First-principles data

Formula	Space group	Theory	Cell volume (Z = 2) [Å³]	Volume per atom [Å³]
Ru₃Ir	Imm2, No. 44	r²SCAN	109.3	13.66